Calculated properties

La6MgCu (I4/mmm) by DFT-r2SCAN → conventional cell volume (16 atoms) 530.7 Å³, volume per atom 33.17 Å³
Ti2CoPd (Cmmm) by DFT-HSE06 → conventional cell volume 111.7 Å³, number of formula units Z 2
Mg7Fe4O8(OH)10 (P3m1) by r²SCAN+rVV10 → conventional cell volume (Z = 2) 682.5 Å³
CaPbSiO5 (P-1) by DFT-r2SCAN → conventional cell volume 209.1 Å³, number of formula units Z 2, volume per atom 13.07 Å³
Pb3PtS7Te (R3m) by DFT-r2SCAN → conventional cell volume (hexagonal axes, Z = 3) 967.2 Å³
MgSbSe2Cl (P21/m) by HSE06+D3 → conventional cell volume (Z = 2) 249.1 Å³, volume per atom 24.91 Å³
CdMg2ZnS3Se (Cm) by r²SCAN+rVV10 → conventional cell volume 368.9 Å³, number of formula units Z 2, volume per atom 23.06 Å³
LiBC8 (C2/m) by DFT-r2SCAN → conventional cell volume 751.2 Å³, number of atoms in the cell 80
Ca5S4Se (C2/m) by DFT-PBEsol → conventional cell volume 458.0 Å³, number of formula units Z 2
NiSi2N3 (Cmc21) by DFT-r2SCAN → conventional cell volume (Z = 4) 235.0 Å³
Na2Li2MgZnTe4 (Cm) by DFT-r2SCAN → conventional cell volume 544.6 Å³, number of formula units Z 2, volume per atom 27.23 Å³
Sc3S4 (Cmmm) by DFT-PBEsol → conventional cell volume 268.2 Å³, number of atoms in the cell 14, volume per atom 19.16 Å³
zircon-type yttrium chromate(V) by r²SCAN+U+rVV10 → conventional cell volume 313.2 Å³, number of formula units Z 4, volume per atom 13.05 Å³
Pt2ZnSi2 (C2/m) by DFT-HSE06 → conventional cell volume (Z = 2) 160.1 Å³
GdPtHgMg (F-43m) by MACE-MPA-0 (machine-learned potential) → conventional cell volume 342.9 Å³, number of atoms in the cell 16, volume per atom 21.43 Å³
La4Ag2InGa (R-3m) by BEEF-vdW → conventional cell volume (hexagonal axes) 701.8 Å³, number of atoms in the cell 24
Cd2STe (P3m1) by Stillinger-Weber (force field) → conventional cell volume (4 atoms) 116.5 Å³
LaNi2SbN (Cmcm) by DFT-r2SCAN → conventional cell volume 325.9 Å³, number of formula units Z 4
IrSbTe (Pca21) by DFT-r2SCAN → conventional cell volume (Z = 4) 268.2 Å³
osbornite (titanium mononitride) by DFT-r2SCAN → conventional cell volume (8 atoms) 75.82 Å³
MnFePt (I4mm) by MACE-MPA-0 (machine-learned potential) → conventional cell volume (Z = 2) 82.91 Å³
Ba5MgS6 (C2/m) by DFT-PBEsol → conventional cell volume (Z = 2) 704.3 Å³
HfZr2N2 (Immm) by PET-MAD-S 1.6 (machine-learned potential) → conventional cell volume 145.0 Å³, number of formula units Z 2
LiSrSbF6 (Pmn21) by r²SCAN+rVV10 → conventional cell volume 259.0 Å³, number of atoms in the cell 18
GdZrSb (I4/mmm) by DFT-r2SCAN → conventional cell volume (Z = 4) 310.7 Å³
K6CdPb8 (C2/m) by DFT-r2SCAN → conventional cell volume 3422 Å³, number of formula units Z 6
MgHg3RhNi (C2/m) by optB88-vdW → conventional cell volume 251.9 Å³, number of atoms in the cell 12
In5P3Sb2 (R3m) by optB88-vdW → conventional cell volume (hexagonal axes) 921.8 Å³, number of atoms in the cell 30
SrCr(AsO4)2 (C2/m) by r²SCAN+U → conventional cell volume 318.2 Å³, number of atoms in the cell 24, volume per atom 13.26 Å³
CrInF6 (R-3) by MACE-MPA-0 (machine-learned potential) → conventional cell volume (hexagonal axes, 24 atoms) 347.2 Å³
Zr3BC3 (P4/mmm) by DFT-r2SCAN → conventional cell volume (Z = 1) 86.76 Å³, volume per atom 12.39 Å³
C15 ZrV2 (Fd-3m) by DFT-PBE → conventional cell volume 398.2 Å³, number of formula units Z 8, volume per atom 16.59 Å³